Computed values

compound & symmetry & case & theory & result & measured \\
\hline
Sr$_{2}$Zn$_{4}$In$_{3}$Ge & P-4m2 & - & DFT-r2SCAN & reflectivity at 450 nm 51 %; reflectivity at 550 nm 56 %; reflectivity at 633 nm 57 %; reflectivity at 650 nm 56 % & - \\
K$_{3}$Re$_{2}$NCl$_{10}$ & I4/mmm & - & r2SCAN+rVV10 & modulus of the nitrogen nuclear quadrupole coupling e²Qq/h 2.69 MHz; highest ν$_{NQR}$(N) 2.02 MHz & - \\
tetragonal SnO$_{2}$(100)/cubic AlAs(110) interface & - & - & r2SCAN+rVV10 & separation work 1.51 J m⁻²; minimum interfacial distance 1.76 Å; potential step due to the interface dipole 0.455 eV & - \\
Sr$_{3}$Tc$_{2}$O$_{7}$ & I4/mmm & - & DFT-HSE06 & theoretical band gap E$_{g}$ 2.96 eV & - \\
MgCo$_{4}$O$_{8}$ & R3m & - & DFT-HSE06 & theoretical band gap E$_{g}$ 1.92 eV & - \\
Sr$_{4}$N$_{2}$Se & Cmcm & at a temperature of 300 K & DFT-r2SCAN & lattice contribution to the thermal conductivity along a within one grain of size 100 nm 1.7 W m-1 K-1; grain-interior phonon thermal conductivity parallel to b at 100 nm grain size 0.80 W m-1 K-1; lattice thermal conductivity along the c axis within a single 100 nm grain 1.1 W m-1 K-1 & - \\
HfPd$_{3}$In$_{2}$ & Cmmm & - & DFT-r2SCAN & number of electrons in occupied 5p states per In atom 2.2; centre of gravity of the occupied In 5p states with respect to the Fermi energy -3.55 eV & - \\
MgZn$_{2}$Te$_{3}$ & Cc & n-type conduction & r2SCAN + SOC & maximum power factor divided by relaxation time at 300 K with a Seebeck coefficient magnitude of at least 100 μV/K 1.5 ×10¹⁰ W/(m K² s); maximum power factor divided by relaxation time at 600 K with a Seebeck coefficient magnitude of at least 100 μV/K 27 ×10¹⁰ W/(m K² s) & - \\
Am2Nb2O7 & Cmc21 & - & DFT-r2SCAN & Am 6d partial density of states at the Fermi level per eV per Am atom 0.041; Am 5f partial density of states at the Fermi level per eV per Am atom 2.10; Nb 4d partial density of states at the Fermi level per eV per Nb atom 0.47; O 2p partial density of states at the Fermi level per eV per O atom 0.063 & - \\
O1-NiO2 & P-3m1 & +4.5% shear strain between [11-20] and [0001] & RS-DDH & theoretical band gap E$_{g}$ 2.37 eV & - \\
YNiAl$_{2}$ & Cmcm & - & DFT-r2SCAN & worst-axis resistivity scaling figure of merit ρ$_{0}$ × λ 27.2 ×10⁻¹⁶ Ω m² & - \\
Ba$_{2}$ZnSeO$_{6}$ & R-3m & - & DD-r2SCANH & theoretical band gap E$_{g}$ 3.78 eV & - \\
K$_{2}$CdZnP$_{2}$ & Pmmn & - & DFT-HSE06 & theoretical band gap E$_{g}$ 1.28 eV & - \\
Rb$_{4}$IO$_{5}$ & I4 & - & DFT-HSE06 & largest magnitude of the magnetisation integrated over one O-centred atomic sphere 0.17 Bohr magnetons & - \\
Sc$_{4}$Hf$_{3}$O$_{12}$ & P-1 & - & DFT-r2SCAN & ε$_{∞}$ 4.47; lattice contribution to the permittivity ε$_{latt}$ 19.1; RI 2.11; birefringence 0.032; R (below E$_{g}$) 0.128; electronic part of the polarisability (α$_{el}$) 28.2 Å³ per formula unit & - \\
BaSr$_{2}$Te$_{3}$ & P-3m1 & n-type conduction & r2SCAN + SOC & thermoelectric power at 900 K and a carrier density of 1e+18 cm⁻³ -628 μV K⁻¹; thermoelectric power at 900 K and a carrier density of 1e+19 cm⁻³ -431 μV K⁻¹; thermoelectric power at 900 K and a carrier density of 1e+20 cm⁻³ -238 μV K⁻¹; thermoelectric power at 900 K and a carrier density of 1e+21 cm⁻³ -78 μV K⁻¹ & - \\
La$_{2}$FeGeO$_{6}$ & P-1 & - & r2SCAN+U and HSE06 & ε$_{∞}$ 4.46; lattice contribution to the permittivity ε$_{latt}$ 21.9; RI 2.11; birefringence 0.051; R (below E$_{g}$) 0.128; electronic part of the polarisability (α$_{el}$) 15.5 Å³ per formula unit & - \\
MnGeSi2N5 & Cm & - & r2SCAN+rVV10 & enthalpy of formation -0.77 eV/atom & - \\
Ca$_{2}$Rh$_{2}$Al & Immm & - & DFT-r2SCAN & bare plasma frequency ω$_{pl}$ 4.71 eV; root-mean-square Fermi velocity 6.38 ×10⁵ m/s; ρ·λ 14.8 ×10⁻¹⁶ Ω m²; lowest free-carrier plasma energy 3.52 eV; maximum plasma frequency 5.78 eV; ρλ product along the best axis 10.8 ×10⁻¹⁶ Ω m² & - \\
Ba$_{2}$Au$_{7}$Sb & P-4m2 & - & DFT-r2SCAN & average Bader charge of Ba 1.42 e; average Bader charge of Au -0.44 e; average Bader charge of Sb 0.22 e & - \\
Y4CuZn & P4/mmm & - & DFT-r2SCAN & hull distance 43 meV/atom; cohesive energy 3.82 eV/atom; ρ$_{calc}$ 5.23 g/cm^3 & - \\
Al6N3P2As & Pm & - & DFT-HSE06 & theoretical band gap E$_{g}$ 0.43 eV & - \\
RhPCl$_{2}$ & P3m1 & two-dimensional crystal, 2 ML & rVV10 & energy of cleavage 0.38 J m⁻² & - \\
alpha-Rb2Te & Pnma & - & r2SCAN+rVV10 & closest Rb–Te contact distance 3.54 Å & - \\
ZnVO$_{3}$ & Cmcm & - & PBEsol+U & ε$_{s}$ 8.4 & - \\
rutile-type ZrO2 & P42/mnm & - & DD-r2SCANH with spin-orbit coupling & theoretical band gap E$_{g}$ 6.03 eV & ZrO2 (phase not stated): band gap = 5.6 eV (nominal reported gap) \\
EuB$_{6}$ & Pm-3m & - & B3LYP & bulk modulus 150 GPa & bulk modulus = 157 GPa (single crystal, 298 K, X-ray compression) \\
CuF$_{2}$ & Cmmm & - & DFT-r2SCAN & hull distance 93 meV/atom; cohesive energy 3.62 eV/atom; ρ$_{calc}$ 4.71 g/cm^3 & CuF2 (P21/c): cohesive energy = 3.55 eV per atom (heats of formation), density = 4.85 g/cm³ \\
Zr$_{2}$Co$_{2}$Al & Cmmm & - & DFT-r2SCAN & Bader volume averaged over Zr sites 15.0 Å^3; Bader volume averaged over Co sites 18.5 Å^3; Bader volume averaged over Al sites 15.9 Å^3 & - \\
Ba$_{3}$Bi$_{4}$ & Cmcm & - & r2SCAN+rVV10 & worst-axis resistivity scaling figure of merit ρ$_{0}$ × λ 294 ×10⁻¹⁶ Ω m² & - \\
Hf$_{3}$SnO$_{8}$ & I-42m & - & r2SCAN+D3(BJ)-ATM & theoretical band gap E$_{g}$ 4.47 eV & - \\
Ca$_{5}$LaS$_{6}$ & C2/m & - & DFT-r2SCAN & absorption cross section per particle volume (C$_{abs}$/V) for a small sphere immersed in water, 400 to 700 nm 1.1 μm²/μm³; absorption cross section per particle volume (C$_{abs}$/V) for a small sphere immersed in water, 700 to 1350 nm 19 μm²/μm³ & - \\